AuScO₂ in P6₃/mmc, no. 194 / PBEsol / lowest zone-centre optic mode frequency (negative when imaginary) 49.94 1/cm / mean κ_lat (T = 300 K) 10.51 W/(m·K) / lattice thermal conductivity perpendicular to the c axis at 300 K 9.362 W/(m·K) / phonon thermal conductivity along the c-axis at 300 K 12.79 W/(m·K) / average lattice thermal conductivity of the isotopically pure crystal at 300 K 10.51 W/(m·K)